First-principles data

formula	space group	functional	bulk modulus K [GPa]
CdSnTe2	P4/mmm	r²SCAN	49